Simulation summary

1. orthorhombic SmBi3O4Cl4 [Pmm2]: vdW-DF3-opt2 volume of the conventional unit cell (Z = 1) 221.0 Å³
2. hexagonal Sr5Mg [P-62m]: PET-OMat-S (machine-learned potential) unit cell volume 290.2 Å³, number of formula units Z 1, volume per atom 48.37 Å³
3. tetragonal TiTaWAg [P4mm]: AM05 volume of the conventional unit cell (Z = 1) 65.86 Å³, volume per atom 16.47 Å³
4. tetragonal Bi3O3SCl [P4/nmm]: r2SCAN+rVV10 conventional cell volume 286.6 Å³, number of formula units Z 2, volume per atom 17.91 Å³
5. orthorhombic PbS2 (lead(IV) sulfide) [Pnnm]: SCAN unit cell volume (Z = 2) 167.1 Å³, volume per atom 27.85 Å³
6. monoclinic CdMg3S4 [Cm]: PET-MAD-S 1.6+D3(BJ) (machine-learned potential) volume of the unit cell 367.9 Å³, number of formula units Z 2
7. triclinic Ba4Au7AlF32 [P1]: DFT (r2SCAN) volume of the conventional unit cell 718.5 Å³, number of formula units Z 1
8. tetragonal ScAgSe2 [P-42_1m]: PET-OMAD-S (machine-learned potential) volume of the conventional unit cell (8 atoms) 166.9 Å³
9. NbSBr2 [C2]: PET-OMAD-S+D3(BJ) (machine-learned potential) (remark: doubtful: it relaxed to a cell whose proportions differ from the given one's by over 8%) unit cell volume 380.4 Å³, number of atoms in the cell 16
10. VNi12AuZn2 [I4/mmm]: DFT (r2SCAN) volume of the unit cell (32 atoms) 361.3 Å³
11. tetragonal SrPt4In6 [I-42m]: DFT (r2SCAN) cell volume (Z = 2) 496.3 Å³, volume per atom 22.56 Å³
12. tetragonal Ba3ZnP2O [P4/mmm]: hybrid DFT (HSE06) conventional cell volume 219.4 Å³, number of atoms in the cell 7
13. chalcopyrite copper gallium sulfide [I-42d]: DFT (r2SCAN) volume of the unit cell (16 atoms) 297.4 Å³, volume per atom 18.59 Å³
14. tetragonal Ru2CoNiAl4 [P4mm]: PET-OMat-S (machine-learned potential) cell volume V 102.1 Å³, number of atoms in the cell 8
15. tetragonal AuIn3P2Te2 [P-4m2]: PET-MAD-S 1.6+D3(BJ) (machine-learned potential) cell volume V (Z = 1) 230.5 Å³, volume per atom 28.82 Å³
16. tetragonal Ca2Sn2AsP [P4mm]: mBEEF unit cell volume 160.8 Å³, number of formula units Z 1, volume per atom 26.81 Å³
17. Hf2Rh3 [I4/mmm]: DFT (r2SCAN) conventional cell volume (10 atoms) 165.3 Å³, volume per atom 16.53 Å³
18. tetragonal Ti5Fe2Ru8Sn2Si3 [I4/mmm]: r2SCAN+rVV10 cell volume (40 atoms) 545.2 Å³, volume per atom 13.63 Å³
19. orthorhombic Li3Co2SbO6: r2SCAN+U unit cell volume (96 atoms) 923.5 Å³
20. monoclinic GaAl2BP4 [Pm]: DFT (PBEsol) cell volume 143.0 Å³, number of formula units Z 1
21. orthorhombic LiAlSi2O6 [C222]: SevenNet-0 (machine-learned potential) unit cell volume 267.8 Å³, number of formula units Z 2
22. orthorhombic perovskite iron(II) titanate: r2SCAN+U unit cell volume 203.2 Å³, number of formula units Z 4, volume per atom 10.16 Å³
23. ZnPtSn [F-43m]: DFT (r2SCAN) unit cell volume 234.4 Å³, number of atoms in the cell 12
24. cubic Mn3Co4Al [Im-3m]: DFT (r2SCAN) unit cell volume 182.1 Å³, number of formula units Z 2, volume per atom 11.38 Å³
25. tetragonal Lu4SiSe3 [I4/mmm]: DFT (r2SCAN) cell volume (16 atoms) 358.9 Å³
26. tetragonal ordered Cd2Sn0.5Si0.5O4 [I-4]: DFT (PBEsol) unit cell volume (28 atoms) 407.6 Å³
27. orthorhombic Mn3NiSi2O8 [Imma]: PBE+U unit-cell volume 602.6 Å³, number of atoms in the cell 56, volume per atom 10.76 Å³
28. rhombohedral NaCaSbTe3 [R3c]: DFT (r2SCAN) unit cell volume (hexagonal axes, Z = 6) 1185 Å³
29. orthorhombic MoPtSi [Pnma]: HISS unit cell volume 169.4 Å³, number of atoms in the cell 12, volume per atom 14.12 Å³
30. monoclinic C22H28F2O9 [C2]: r2SCAN+rVV10 unit cell volume (Z = 2) 1088 Å³
31. monoclinic Na2H2OS [Pm]: SevenNet-l3i5 (machine-learned potential) (remark: doubtful: it relaxed to a cell whose proportions differ from the given one's by over 8%) cell volume V (6 atoms) 89.43 Å³
32. Mg4Ag3Ga [P4/mmm]: SevenNet-l3i5 (machine-learned potential) cell volume V 150.2 Å³, number of atoms in the cell 8, volume per atom 18.78 Å³